First-principles data

According to r2SCAN+rVV10 shifted to the HSE06 gap, RbK2AgO [No. 123] has a calculated offset of the absorption onset above the band gap of 0.15 eV, a direct-transition absorption onset at α = 10 × 10⁴ cm⁻¹ of 2.13 eV, an α at 589 nm (direct transitions only) of 9.9 per μm and a theoretical maximum power conversion efficiency of a 0.5 μm thick solar cell from direct absorption of 28.2 %.
At the r2SCAN+U shifted to the HSE06 gap level, CsIn2WF8 [No. 2] shows a calculated offset of the absorption onset above the band gap of 0.14 eV, a direct-transition absorption onset at α = 10 × 10⁴ cm⁻¹ of 0.88 eV, an α at 589 nm (direct transitions only) of 0.99 per μm and a theoretical maximum power conversion efficiency of a 0.5 μm thick solar cell from direct absorption of 19.1 %.